Computed values

r²SCAN+rVV10 predicts that melt-quenched amorphous germanium-silicon-tellurium-selenium (5 at.% Ge, 7 at.% Si, 61 at.% Te and 27 at.% Se) (remark: a learned potential made the glass) has a harmonic cV at 500 K of 0.234 J/g·K and a harmonic cV at 600 K of 0.235 J/g·K.

DFT (r2SCAN) gives the Cs2NaP3O9(110) surface (P2_13, no. 198) a surface ionisation energy of 6.33 eV.

HSE06 with spin–orbit coupling predicts that conduction electrons in bismuth scandate (R3c, no. 161) has a Seebeck coefficient at room temperature and a carrier concentration of 1e+18 cm⁻³ of -544 μV K⁻¹, a Seebeck coefficient at room temperature and a carrier concentration of 1e+19 cm⁻³ of -348 μV K⁻¹, a Seebeck coefficient at room temperature and a carrier concentration of 1e+20 cm⁻³ of -166 μV K⁻¹ and a Seebeck coefficient at room temperature and a carrier concentration of 1e+21 cm⁻³ of -48 μV K⁻¹.

DFT (r2SCAN) gives Sc2Cu4ZnGa3 (P-4m2, no. 115) (remark: elastically unstable) a D_calc of 6.61 g/cm3.

DFT (r2SCAN) gives AgIn(BF4)2 (P-3, no. 147) a 2p orbital population per B atom (occupied states) of 0.8, an occupied B 2p band center relative to the valence band maximum of -6.71 eV, a 2p orbital population per F atom (occupied states) of 5.5 and an occupied F 2p band center relative to the valence band maximum of -4.50 eV.

DFT (r2SCAN) gives CuVTe2 (P2_1/m, no. 11) a site-averaged V spin moment (incl. induced contributions) of 2.01 μB.

r²SCAN+U, scaled to measurement predicts that YMgGaO4 (Pnma, no. 62) (ion: Mn2+) has a Mn²⁺ emission energy (r2SCAN+U) of 1.64 eV.

DFT (r2SCAN) gives Sc4InGaN2 (P-6m2, no. 187) an electronic density of states near the Fermi level (within about 0.2 eV) of 0.500 states/eV per atom, an isotropic shear modulus μ (Hill approximation) of 79.08 GPa, a VRH-averaged elastic modulus E of 192.3 GPa, an elastic modulus C11 of 224.5 GPa, an elastic modulus C12 of 61.42 GPa and an elastic modulus C13 of 55.48 GPa.

DFT (r2SCAN) gives MgPt(BO3)2 (R-3, no. 148) a me* (DOS) of 11 m₀, a 300 K effective density of conduction-band states NC of 9.2e+20 cm^-3, an energy separation to the next conduction band of 0.13 eV, an effective mass (holes) of 2.2 m₀, a density-of-states mass md* for holes of 7.7 m₀ and an effective valence band density of states (300 K) of 5.4e+20 cm^-3.

DFT (r2SCAN) gives Y3Pd20P6 (Fm-3m) a volume-normalized absorption cross section of a small nanosphere in water (400–700 nm) of 19 μm²/μm³ and a volume-normalized absorption cross section of a small nanosphere in water (700–1350 nm) of 6.0 μm²/μm³.

DFT (r2SCAN) predicts that ZnGa4As4S (R3m) has an average Bader volume of Zn of 15.0 Å3, an average Bader volume of Ga of 16.2 Å3, an average Bader volume of As of 28.6 Å3 and an average Bader volume of S of 27.6 Å3.

r²SCAN with spin–orbit coupling predicts that hole transport in KCu3Te2 (C2/m, no. 12) (remark: The undoped crystal's own electrons and holes change the coefficient by 10 μV/K or more up to 10¹⁸ per cm³ at 900 K, and the second set's often at heavier doping and lower temperature too. Those values hang on the gap, and on giving electrons and holes the same relaxation time. r2SCAN usually makes a gap too narrow. HSE06 gives these bands a gap of 1.28 eV) has a Seebeck coefficient at room temperature and a carrier concentration of 1e+18 cm⁻³ of 520 μV K⁻¹, a Seebeck coefficient at room temperature and a carrier concentration of 1e+19 cm⁻³ of 324 μV K⁻¹, a Seebeck coefficient at room temperature and a carrier concentration of 1e+20 cm⁻³ of 138 μV K⁻¹ and a Seebeck coefficient at room temperature and a carrier concentration of 1e+21 cm⁻³ of 32 μV K⁻¹.

DFT (r2SCAN) gives the Ca3Zn2Al4(20-1) surface (C2/m, no. 12) (terminated by half a layer of Ca, with Zn beneath) an isotropic surface stress f (tensile positive) of 1.1 N/m.

DFT (PBEsol) gives VWFe2Co8 (P-4m2, no. 115) (remark: doubtful) a D_calc of 10.16 g/cm3, an average nearest-neighbor distance of 2.398 Å, a lattice constant a of 4.557 Å, a c-axis lattice parameter of 12.88 Å and an average distance from the V site to its 16 nearest neighbors of 2.698 Å.

DFT (r2SCAN) predicts that CaAg4Au (F-43m, no. 216) has a volume-normalized absorption cross section of a small nanosphere in water (400–700 nm) of 34 μm²/μm³ and a volume-normalized absorption cross section of a small nanosphere in water (700–1350 nm) of 3.7 μm²/μm³.

r²SCAN+rVV10 gives PtGe(001) [Pnma] deposited on KLaO2(10-14) [R-3m] a shortest film–substrate distance of 1.82 Å and an interface dipole potential step ΔV of 2.91 eV.